DFT results

NSbTi3 (Pm-3m); r2SCAN; magnetic moment per formula unit 2.94 μB
AuCCrSc2 (P4/mmm); r2SCAN; magnetic moment per formula unit 2.46 μB